Calculated properties

- Tm4O4(BO3)Cl (space group P21/c), chlorine antisite on the oxygen site, site 4e at 0.18 0.12 0.28: r2SCAN with HSE06 band edges emission bandwidth at room temperature for hole capture by a center of charge 0 0.69 eV
- Ba2InNbO6 (space group Fm-3m): r2SCAN meta-GGA theoretical Eg^dir 4.09 eV
- CsClO3 (space group R3m): r2SCAN meta-GGA mean atoms-in-molecules (AIM) charge on Cs 0.91 e, mean atoms-in-molecules (AIM) charge on Cl 2.14 e, mean atoms-in-molecules (AIM) charge on O -1.02 e
- TaIr2Pd (space group P4/mmm): r2SCAN meta-GGA mean atoms-in-molecules (AIM) charge on Ta 1.74 e, mean atoms-in-molecules (AIM) charge on Ir -0.71 e, mean atoms-in-molecules (AIM) charge on Pd -0.32 e
- K3Ce2ErS6 (potassium cerium erbium sulfide) (space group C2/m): HSE06 hybrid DFT (remark: 4f levels left out) theoretical electronic band gap 2.94 eV
- Ta-Nb-Al compound TaNb12Al3 (space group Pmmm): r2SCAN meta-GGA Vzz(Ta) 6.04 ×10²¹ V/m², electric field gradient asymmetry η at the tantalum nucleus 0.12, magnitude of the Ta quadrupole coupling constant 463 MHz, Ta NQR frequency ν_NQR (highest line) 99.1 MHz
- chalcopyrite cadmium tin diphosphide: r2SCAN+rVV10 highest phonon frequency ω_max 360 cm^-1, highest LO phonon frequency at Γ 360 cm^-1, mean phonon frequency 202 cm^-1, Debye temp. (from avg. phonon frequency) 387 K, largest frequency gap in the phonon band structure 94 cm^-1, phonon zero-point energy EZP 37.5 meV atom⁻¹; vs expt.: Debye temperature = 264 K (chalcopyrite)
- KMoO(P2O7) (space group P21/c): r2SCAN+U mean Bader basin volume V_Bader of K 20.3 Å^3, mean Bader basin volume V_Bader of Mo 9.7 Å^3, mean Bader basin volume V_Bader of P 2.9 Å^3, mean Bader basin volume V_Bader of O 16.5 Å^3
- Ga4N2PAs (space group Cm): DFT-LDA average DOS within approximately ±0.2 eV of the Fermi level 0.105 states/eV per atom
- Na3Mn2USe6 (sodium manganese uranium selenide) (space group C2/m): r2SCAN meta-GGA electron mass 6° off the [101] direction 1.5 m₀, electron effective mass along b 3.9 m₀, electron mass 10° off the [10−1] direction 6.3 m₀
- CdZn5Se4Te2 (space group P31m), +1.6% biaxial strain in the (0001) plane, other dimensions held: GLLB-SC CBM effective mass 0.10 m₀
- Sc2WRu5B2 (scandium tungsten ruthenium boride) (space group P4/mbm): r2SCAN meta-GGA nearest-neighbour Ru–B distance 2.20 angstrom, nearest-neighbour W–Ru distance 2.61 angstrom, nearest-neighbour Sc–B distance 2.72 angstrom
- P4/mmm BaNb7O9(001) on P63mc BeO(10-10): r2SCAN+rVV10 with HSE06 band edges (remark: this method failed a lab check: a barrier's change between two metals on one substrate) Ec − EF at the interface 5.56 eV, EF − Ev at the interface 4.04 eV
- Cu2GaO2(BO3) (space group P21/c): r2SCAN+U net magnetic moment μ 0.00 Bohr magnetons per atom
- KAuZrTe3 (space group P21/m): r2SCAN+rVV10 magnitude of the Zr quadrupole coupling constant 19.8 MHz, Zr NQR frequency ν_NQR (highest line) 5.89 MHz
- Sr3Ru2O9 (strontium ruthenium oxide) (space group P-1), (110) face, terminated by O over Sr2O4, O and 2 O: r2SCAN meta-GGA sphere-integrated magnetisation of the outermost ruthenium atoms 0.70 μB